DFT results

At the r²SCAN level, the TaCaO2N (100) surface in Pmc21 (half a plane of CaO termination above O) shows a surface energy σ of 1.64 J/m².

At the HSE06 level, an AlSb(100) (F-43m)/InAs(100) (F-43m) junction, coincidence cell 3 shows a VBM of AlSb relative to InAs of 0.24 eV. Experimentally, the interface of InAs with AlSb has a valence band offset of 0.11 eV (AlSb's edge is the higher, 300 K).